First-principles data

An ultrathin sheet of 6H-cadmium(II) iodide in P-3m1 (thickness of 2 layers) was studied in vdW-DF, where its cleavage energy Ecl equals 0.20 J m-2.
An ultrathin sheet of MgSn2GeO4 in Pm (thickness 1 layer) was studied in r²SCAN+rVV10, where its cleavage energy Ecl equals 0.46 J m-2.
An ultrathin sheet of WSeTe in R3m (thickness 1 layer) was studied in PBE+D3(BJ), where its cleavage energy Ecl equals 0.61 J m-2.
Within PBE+D3(BJ), an ultrathin sheet of ordered Hf0.5Zr0.5S2 in C2/m (thickness of 2 layers) is found to have a cleavage energy Ecl of 0.42 J m-2.